Simulation summary

- tetragonal Ca2MnO3Cl (P4/nmm): HSE06 hybrid DFT calculated least direct gap 2.99 eV
- triclinic Na2Be4(B2O5)(BO3)2 (P1): DFT-LDA calculated least direct gap 4.97 eV
- Cs2HgSnCl6 (Fm-3m): r2SCAN+rVV10 calculated least direct gap 1.54 eV, calculated band gap with spin-orbit coupling 0.67 eV
- monoclinic Rb2Nb2P2S11 (P21/m): HSE06 hybrid DFT calculated least direct gap 2.11 eV, calculated band gap with spin-orbit coupling 2.11 eV
- triclinic VWO4 (P-1): GW (G0W0@HSE06) calculated least direct gap 1.61 eV, quasiparticle weight at valence top 0.76, quasiparticle weight at conduction bottom 0.77
- tetragonal BeP2N4 (I-42d): HSE06 hybrid DFT calculated least direct gap 5.29 eV, density 3.56 g/cm³, energy above competing phases 133 meV/atom
- orthorhombic Rb(NH3)2Cl (Ibam): HSE06 hybrid DFT calculated least direct gap 6.31 eV, calculated band gap with spin-orbit coupling 6.09 eV
- orthorhombic ordered K0.5Li0.5InO2 (Cmcm): HSE06 hybrid DFT calculated least direct gap 2.72 eV, calculated band gap with spin-orbit coupling 2.58 eV
- monoclinic NaAg2TcCl8 (P2/m): HSE06 hybrid DFT calculated least direct gap 0.32 eV
- Sr6CdHf(BO3)6 (R-3): r2SCAN meta-GGA calculated least direct gap 4.97 eV, calculated band gap with spin-orbit coupling 4.88 eV
- triclinic C15H18N2O3 (P-1): HSE06 hybrid DFT calculated least direct gap 2.87 eV, calculated band gap with spin-orbit coupling 2.85 eV
- monoclinic SrAcTcN4 (P21/m): HSE06 hybrid DFT calculated least direct gap 3.09 eV, calculated band gap with spin-orbit coupling 2.96 eV, calculated least direct gap with spin-orbit coupling 3.09 eV
- K2ZnSi (Cmcm): HSE06 hybrid DFT calculated least direct gap 1.07 eV, calculated band gap with spin-orbit coupling 0.77 eV
- CaCO3 (P-1): r2SCAN meta-GGA calculated least direct gap 5.71 eV
- Ba2Cu2ZrSe5 (C2/m): HSE06 hybrid DFT calculated least direct gap 0.86 eV, calculated band gap with spin-orbit coupling 0.54 eV, calculated least direct gap with spin-orbit coupling 0.77 eV
- Y2O2(SO4) (I-42m): r2SCAN meta-GGA calculated least direct gap 6.10 eV